## Bi4 La3 Y1 (Cmmm, orthorhombic)
PBEsol results
cell volume: 543.8 Å³
number of formula units Z: 2
volume per atom: 33.99 Å³

## Al1 In2 N3 (Cm, monoclinic)
PBEsol results
cell volume: 328.2 Å³
number of formula units Z: 4

## O5 Sn1 W1 (I4mm, tetragonal)
r2SCAN results
conventional cell volume: 258.9 Å³
number of formula units Z: 2

## Au2 Ba1 S4 Sn1 (I222, orthorhombic)
r²SCAN+rVV10 results
conventional cell volume (Z = 2): 415.0 Å³

## O8 Si1 Sn6 (P6_3mc, hexagonal)
PBE results
unit-cell volume (30 atoms): 572.7 Å³

## Pd2 Se3 (R-3m, rhombohedral)
rev-vdW-DF2 results
unit cell volume (hexagonal axes, 30 atoms): 588.6 Å³
volume per atom: 19.62 Å³

## Si3 Sr1 Zn4 (P4/mmm, tetragonal)
r2SCAN results
unit cell volume (Z = 1): 144.6 Å³

## HfAgGa2 (P4/mmm)
optB86b-vdW results
conventional cell volume: 68.49 Å³
number of atoms in the cell: 4
volume per atom: 17.12 Å³

## B1 S3 Sc4 (R-3m, rhombohedral)
LDA results
volume of the unit cell (hexagonal axes): 383.5 Å³
number of atoms in the cell: 24

## BaGd2Te4 (Pnma)
r²SCAN+rVV10 results
cell volume: 1006 Å³
number of atoms in the cell: 28
volume per atom: 35.93 Å³

## La2 N1 P1 (P4/mmm, tetragonal)
r2SCAN results
volume of the unit cell (4 atoms): 94.39 Å³

## F2 Hf1 O6 P2 (P-3m1, trigonal)
SevenNet-l3i5+D3(BJ) (machine-learned potential) results
unit cell volume (Z = 1): 154.8 Å³

## Sr3Se2Te (P-3m1)
r2SCAN results
cell volume V: 198.7 Å³
number of atoms in the cell: 6

## Cr1 Fe1 Mn3 S5 (P3m1, trigonal)
r2SCAN results
unit-cell volume: 164.0 Å³
number of atoms in the cell: 10

## Cu2 Ir1 Sc3 (P-3m1, trigonal)
r2SCAN results
unit-cell volume: 201.7 Å³
number of formula units Z: 2

## In3 Zr5 (Fmmm, orthorhombic)
r2SCAN results
volume of the unit cell: 715.2 Å³
number of formula units Z: 4

## Ag14Hg7RuSi6O28 (C2)
r2SCAN results
volume of the conventional unit cell (Z = 2): 1630 Å³

## Sr4Sc2C (I41/amd)
r2SCAN results
cell volume V (28 atoms): 1028 Å³
volume per atom: 36.72 Å³

## Hf1 O8 Ti1 Zr2 (I-42m, tetragonal)
PBEsol results
cell volume V: 259.9 Å³
number of formula units Z: 2

## La1 Nb1 O6 Re1 (C2/m, monoclinic)
r2SCAN results
cell volume V (Z = 4): 489.6 Å³

## Hf3TaNi2 (Fmm2)
r2SCAN results
volume of the conventional unit cell (Z = 4): 408.1 Å³

## Al1 Li6 Si1 (R-3m, rhombohedral)
PBE results
cell volume (hexagonal axes, Z = 6): 746.9 Å³
volume per atom: 15.56 Å³

## Ag1 Au1 Pd2 (Fm-3m, cubic)
LDA results
volume of the unit cell: 244.8 Å³
number of atoms in the cell: 16

## Ag1 Ge2 Pd1 Sr1 (I-4m2, tetragonal)
r²SCAN+SOC results
cell volume V (Z = 2): 205.3 Å³